Simulation summary

C₆H₆O₄ in P2₁, No. 4, at 1 GPa by HSE06+D3 → calculated band gap 4.69 eV
SiO₂ in C222₁, No. 20 by r2SCAN meta-GGA → NLO coefficient d_powder 0.14 pm/V, d_max for E(2ω) ∥ E(ω) 0.20 pm/V, Miller's ratio 0.094 pm/V
GaAuMg₂Se₄ in I-42m, No. 121 by r2SCAN+rVV10 shifted to the HSE06 gap → calculated excess of the optical onset over the energy gap 0.09 eV, threshold energy for direct absorption of 10 per micrometer 2.96 eV, optical absorption coefficient for vertical transitions at a wavelength of 589 nm 2.5 per μm, ideal PCE at 0.5 μm absorber thickness (direct transitions only) 22.0 %
rhombohedral TiBaO₃ in R3m, No. 160, substitutional lutetium on the barium site (LuBa), 1 in 9 by r2SCAN meta-GGA → ΔE_sub 0.21 eV